With HSE06 with r2SCAN's spin-orbit shift, we obtain for a bilayer with SnS2 on top of GeH (remark: unreliable, as it has next to no gap) a calculated energy gap of the bottom layer of 1.952 eV and a calculated energy gap of the top layer of 2.457 eV.

Calculations on a bilayer with MoS2 on top of MoSe2 with HSE06 with r2SCAN's spin-orbit shift yield a calculated energy gap of the bottom layer of 1.79 eV and a calculated energy gap of the top layer of 2.07 eV.